| Compound | Symmetry | Theory | M_tot (excl. Dy 4f) [μB per formula unit] | Magnetic polarization J without the 4f moments of dysprosium [T] |
|---|---|---|---|---|
| CeDyS3 | P21/m | DFT-r2SCAN | 1 | 0.099 |